Formula	Space group	Method	Imaginary part of the interband dielectric function at 0.5 eV	Imaginary part of the interband dielectric function at 0.75 eV	Imaginary part of the interband dielectric function at 1 eV	Imaginary part of the interband dielectric function at 1.25 eV	Imaginary part of the interband dielectric function at 1.5 eV	Imaginary part of the interband dielectric function at 2 eV
ZrV2Mo	Immm	DFT (r2SCAN)	99	54	35	25	29	27